Task: estimate the r²SCAN result for Mg3WO6 (P2_1/c).
Answer: conventional cell volume (20 atoms) 204.0 Å³ and volume per atom 10.20 Å³

Task: estimate the r²SCAN result for Ba2Au5Sb2P (P-4m2).
Answer: conventional cell volume 256.7 Å³ and number of atoms in the cell 10

Task: estimate the PBEsol result for RhPd8 (I4/mmm).
Answer: conventional cell volume (18 atoms) 259.8 Å³

Task: estimate the r2SCAN+U result for Cu2MnCr3O8 (R-3m).
Answer: conventional cell volume (hexagonal axes, 42 atoms) 431.3 Å³

Task: estimate the r2SCAN+rVV10 result for BaAcTe2 (P4/mmm).
Answer: conventional cell volume 157.5 Å³ and number of formula units Z 1

Q: What does PBEsol give for ZnIn2 (I4/mcm)?
A: The conventional cell volume is 259.4 Å³ and the number of formula units Z is 4.

Q: What does PBEsol give for La6N2O2Se3S (Cm)?
A: The conventional cell volume is 647.6 Å³ and the number of formula units Z is 2.

Q: What does Stillinger-Weber (force field) give for Cd2Zn4S2Te3Se (Cm)?
A: The conventional cell volume is 629.8 Å³ and the number of atoms in the cell is 24.

Q: What does optB88-vdW give for inverse perovskite Sc3AlC?
A: The conventional cell volume is 90.90 Å³ and the number of atoms in the cell is 5.

Task: estimate the r²SCAN result for Tb4GeSi3 (Pmm2).
Answer: conventional cell volume 176.7 Å³ and number of formula units Z 1

Task: estimate the r²SCAN result for FeGaZn (Pmmm) (remark: doubtful).
Answer: conventional cell volume (3 atoms) 47.55 Å³

Q: What does PET-OMat-S (machine-learned potential) give for HfTe (P-6m2)?
A: The conventional cell volume (2 atoms) is 47.25 Å³.

Q: What does PET-OMat-S (machine-learned potential) give for Sn2CSi5 (Pm)?
A: The conventional cell volume is 165.2 Å³, the number of atoms in the cell is 8 and the volume per atom is 20.65 Å³.

Task: estimate the PET-MAD-S 1.6+D3(BJ) (machine-learned potential) result for Bi3SbTe6 (Pm).
Answer: conventional cell volume (10 atoms) 345.1 Å³

Task: estimate the PBEsol result for TaV6N7 (R-3).
Answer: conventional cell volume (hexagonal axes) 371.8 Å³ and number of formula units Z 3

Q: What does PET-OMat-S+D3(BJ) (machine-learned potential) give for Ga3AlP2As2 (Amm2)?
A: The conventional cell volume is 343.8 Å³ and the number of atoms in the cell is 16.